DFT results

r2SCAN+rVV10 with HSE06 band edges predicts that P4/mmm TiAlN2(001) [rock salt (100)] on P21/c Ag2SiS3(001) (remark: this method failed a lab check: a barrier's change between two metals on one substrate) has an n-type Schottky barrier height of 0.36 eV and a p-type Schottky barrier height of 2.15 eV.